DFT results

Task: estimate the r2SCAN meta-GGA result for LaFe2Al2B (P4/mmm, no. 123).
Answer: bare plasma frequency ωpl 2.08 eV, rms Fermi velocity ⟨v_F²⟩^(1/2) 2.74 ×10⁵ m/s, ρλ 33.3 ×10⁻¹⁶ Ω m², smallest intraband plasma frequency 1.71 eV, largest intraband plasma frequency 2.24 eV and resistivity scaling figure of merit ρλ for the best axis 28.4 ×10⁻¹⁶ Ω m²

Q: What does r2SCAN meta-GGA give for CeCo2P2 (I4/mmm)?
A: The bare plasma frequency ωpl is 0.49 eV, the rms Fermi velocity ⟨v_F²⟩^(1/2) is 0.91 ×10⁵ m/s, the ρλ is 205 ×10⁻¹⁶ Ω m², the smallest intraband plasma frequency is 0.47 eV, the largest intraband plasma frequency is 0.52 eV and the resistivity scaling figure of merit ρλ for the best axis is 176 ×10⁻¹⁶ Ω m².

Q: What does r2SCAN meta-GGA give for LaNi4Au (F-43m, no. 216)?
A: The bare plasma frequency ωpl is 2.96 eV, the rms Fermi velocity ⟨v_F²⟩^(1/2) is 2.47 ×10⁵ m/s, the ρλ is 17.4 ×10⁻¹⁶ Ω m² and the transport spin polarisation is -14 %.

Q: What does r2SCAN meta-GGA give for CoRu4Ga5 (P4/mmm)?
A: The bare plasma frequency ωpl is 5.34 eV, the rms Fermi velocity ⟨v_F²⟩^(1/2) is 4.25 ×10⁵ m/s, the ρλ is 8.74 ×10⁻¹⁶ Ω m², the smallest intraband plasma frequency is 4.31 eV, the largest intraband plasma frequency is 5.79 eV and the resistivity scaling figure of merit ρλ for the best axis is 7.44 ×10⁻¹⁶ Ω m².

Task: estimate the r2SCAN+rVV10 result for Y3In3TiS8 (R-3m, no. 166).
Answer: bare plasma frequency ωpl 0.26 eV, rms Fermi velocity ⟨v_F²⟩^(1/2) 2.07 ×10⁵ m/s, smallest intraband plasma frequency 0.21 eV and largest intraband plasma frequency 0.32 eV

Q: What does r2SCAN meta-GGA give for Cu8Ge2As (Immm, no. 71)?
A: The bare plasma frequency ωpl is 5.80 eV, the rms Fermi velocity ⟨v_F²⟩^(1/2) is 8.11 ×10⁵ m/s, the ρλ is 12.4 ×10⁻¹⁶ Ω m², the smallest intraband plasma frequency is 5.03 eV, the largest intraband plasma frequency is 6.35 eV and the resistivity scaling figure of merit ρλ for the best axis is 10.5 ×10⁻¹⁶ Ω m².

Task: estimate the r2SCAN meta-GGA result for AgIn2 (Fm-3m, no. 225).
Answer: bare plasma frequency ωpl 8.20 eV, rms Fermi velocity ⟨v_F²⟩^(1/2) 13.4 ×10⁵ m/s and ρλ 9.98 ×10⁻¹⁶ Ω m²

Task: estimate the r2SCAN meta-GGA result for Y2GaGe (Amm2).
Answer: bare plasma frequency ωpl 2.51 eV, rms Fermi velocity ⟨v_F²⟩^(1/2) 4.13 ×10⁵ m/s, ρλ 34.6 ×10⁻¹⁶ Ω m², smallest intraband plasma frequency 1.02 eV, largest intraband plasma frequency 4.00 eV and resistivity scaling figure of merit ρλ for the best axis 14.1 ×10⁻¹⁶ Ω m²

Task: estimate the r2SCAN meta-GGA result for Pd3Au2Ga8 (Cmmm).
Answer: bare plasma frequency ωpl 5.62 eV, rms Fermi velocity ⟨v_F²⟩^(1/2) 8.69 ×10⁵ m/s, ρλ 14.2 ×10⁻¹⁶ Ω m², smallest intraband plasma frequency 5.04 eV, largest intraband plasma frequency 6.06 eV and resistivity scaling figure of merit ρλ for the best axis 12.3 ×10⁻¹⁶ Ω m²

Task: estimate the r2SCAN+rVV10 result for Y8Ge3AsTe3 (R-3m, no. 166).
Answer: bare plasma frequency ωpl 2.15 eV, rms Fermi velocity ⟨v_F²⟩^(1/2) 4.18 ×10⁵ m/s, ρλ 47.7 ×10⁻¹⁶ Ω m², smallest intraband plasma frequency 1.95 eV, largest intraband plasma frequency 2.25 eV and resistivity scaling figure of merit ρλ for the best axis 44.1 ×10⁻¹⁶ Ω m²

Q: What does r2SCAN meta-GGA give for BaSr2Mg2In2 (R-3m, no. 166)?
A: The bare plasma frequency ωpl is 1.73 eV, the rms Fermi velocity ⟨v_F²⟩^(1/2) is 3.72 ×10⁵ m/s, the ρλ is 67.3 ×10⁻¹⁶ Ω m², the smallest intraband plasma frequency is 1.66 eV, the largest intraband plasma frequency is 1.76 eV and the resistivity scaling figure of merit ρλ for the best axis is 64.7 ×10⁻¹⁶ Ω m².

Q: What does r2SCAN meta-GGA give for WPt6Cu (P4/mmm, no. 123)?
A: The bare plasma frequency ωpl is 3.60 eV, the rms Fermi velocity ⟨v_F²⟩^(1/2) is 3.69 ×10⁵ m/s, the ρλ is 16.0 ×10⁻¹⁶ Ω m², the smallest intraband plasma frequency is 3.37 eV, the largest intraband plasma frequency is 3.71 eV and the resistivity scaling figure of merit ρλ for the best axis is 15.6 ×10⁻¹⁶ Ω m².

Task: estimate the r2SCAN meta-GGA result for RhIr3Si4 (Pm, no. 6).
Answer: bare plasma frequency ωpl 2.18 eV, rms Fermi velocity ⟨v_F²⟩^(1/2) 3.82 ×10⁵ m/s, ρλ 42.0 ×10⁻¹⁶ Ω m², smallest intraband plasma frequency 1.26 eV, largest intraband plasma frequency 3.05 eV and resistivity scaling figure of merit ρλ for the best axis 22.6 ×10⁻¹⁶ Ω m²

Q: What does r2SCAN meta-GGA give for Pd7Cu2Au3 (Fmmm, no. 69)?
A: The bare plasma frequency ωpl is 4.84 eV, the rms Fermi velocity ⟨v_F²⟩^(1/2) is 4.73 ×10⁵ m/s, the ρλ is 11.7 ×10⁻¹⁶ Ω m², the smallest intraband plasma frequency is 4.43 eV, the largest intraband plasma frequency is 5.10 eV and the resistivity scaling figure of merit ρλ for the best axis is 9.76 ×10⁻¹⁶ Ω m².

Task: estimate the r2SCAN meta-GGA result for VFe4Sn (F-43m, no. 216).
Answer: bare plasma frequency ωpl 2.27 eV, rms Fermi velocity ⟨v_F²⟩^(1/2) 2.27 ×10⁵ m/s, ρλ 24.4 ×10⁻¹⁶ Ω m² and transport spin polarisation 25 %

Task: estimate the r2SCAN meta-GGA result for Sr2Pd (Pnma, no. 62).
Answer: bare plasma frequency ωpl 2.16 eV, rms Fermi velocity ⟨v_F²⟩^(1/2) 3.95 ×10⁵ m/s, ρλ 43.5 ×10⁻¹⁶ Ω m², smallest intraband plasma frequency 2.01 eV, largest intraband plasma frequency 2.34 eV and resistivity scaling figure of merit ρλ for the best axis 37.8 ×10⁻¹⁶ Ω m²

Task: estimate the r2SCAN meta-GGA result for IrCuGa3 (C2/m, no. 12).
Answer: bare plasma frequency ωpl 4.40 eV, rms Fermi velocity ⟨v_F²⟩^(1/2) 6.86 ×10⁵ m/s, ρλ 18.1 ×10⁻¹⁶ Ω m², smallest intraband plasma frequency 3.56 eV, largest intraband plasma frequency 5.16 eV and resistivity scaling figure of merit ρλ for the best axis 13.5 ×10⁻¹⁶ Ω m²

Q: What does r2SCAN meta-GGA give for Sc4P3S (Pm-3m, no. 221)?
A: The bare plasma frequency ωpl is 3.97 eV, the rms Fermi velocity ⟨v_F²⟩^(1/2) is 7.30 ×10⁵ m/s and the ρλ is 22.9 ×10⁻¹⁶ Ω m².

Q: What does r2SCAN meta-GGA give for Y2Pd4Ga3Sn (P-4m2)?
A: The bare plasma frequency ωpl is 4.41 eV, the rms Fermi velocity ⟨v_F²⟩^(1/2) is 5.00 ×10⁵ m/s, the ρλ is 13.7 ×10⁻¹⁶ Ω m², the smallest intraband plasma frequency is 3.38 eV, the largest intraband plasma frequency is 4.84 eV and the resistivity scaling figure of merit ρλ for the best axis is 11.1 ×10⁻¹⁶ Ω m².

Q: What does r2SCAN meta-GGA give for Ti5Co4Au (P4/mmm)?
A: The bare plasma frequency ωpl is 3.59 eV, the rms Fermi velocity ⟨v_F²⟩^(1/2) is 3.28 ×10⁵ m/s, the ρλ is 13.7 ×10⁻¹⁶ Ω m², the smallest intraband plasma frequency is 2.82 eV, the largest intraband plasma frequency is 3.92 eV and the resistivity scaling figure of merit ρλ for the best axis is 11.2 ×10⁻¹⁶ Ω m².

Task: estimate the r2SCAN meta-GGA result for CePdAl3 (I4mm, no. 107).
Answer: bare plasma frequency ωpl 3.17 eV, rms Fermi velocity ⟨v_F²⟩^(1/2) 3.25 ×10⁵ m/s, ρλ 17.6 ×10⁻¹⁶ Ω m², smallest intraband plasma frequency 2.76 eV, largest intraband plasma frequency 3.36 eV and resistivity scaling figure of merit ρλ for the best axis 16.6 ×10⁻¹⁶ Ω m²

Task: estimate the r2SCAN meta-GGA result for ZrCu3 (Fm-3m, no. 225).
Answer: bare plasma frequency ωpl 5.23 eV, rms Fermi velocity ⟨v_F²⟩^(1/2) 4.68 ×10⁵ m/s and ρλ 8.89 ×10⁻¹⁶ Ω m²

Q: What does r2SCAN meta-GGA give for SrIr3Ge2 (P6/mmm, no. 191)?
A: The bare plasma frequency ωpl is 5.65 eV, the rms Fermi velocity ⟨v_F²⟩^(1/2) is 7.44 ×10⁵ m/s, the ρλ is 12.6 ×10⁻¹⁶ Ω m², the smallest intraband plasma frequency is 3.17 eV, the largest intraband plasma frequency is 8.70 eV and the resistivity scaling figure of merit ρλ for the best axis is 5.82 ×10⁻¹⁶ Ω m².

Task: estimate the r2SCAN meta-GGA result for V4AuSiC2 (P-6m2).
Answer: bare plasma frequency ωpl 3.49 eV, rms Fermi velocity ⟨v_F²⟩^(1/2) 3.06 ×10⁵ m/s, ρλ 13.4 ×10⁻¹⁶ Ω m², smallest intraband plasma frequency 3.19 eV, largest intraband plasma frequency 3.64 eV and resistivity scaling figure of merit ρλ for the best axis 12.1 ×10⁻¹⁶ Ω m²